Simulation summary

We ran TM on Cd3MnS3Se (P4/mmm, tetragonal) (remark: not the ground state) and found that its unit cell volume (Z = 1) is 160.3 Å³.

When Ag8Al7NbO16 (P-3m1, trigonal) is calculated with DFT (r2SCAN), the unit cell volume is 369.3 Å³ and the number of atoms in the cell is 32.